Simulation summary

| compound | space group | method | remark | total spin moment per formula unit [μB] |
|---|---|---|---|---|
| trigonal HgSi$_7$(P$_2$O$_7$)$_8$ | #147 | r2SCAN | the magnetic order is undecided | 2.00 |
| half-Heusler ScNiSb | - | r2SCAN | - | 0.00 |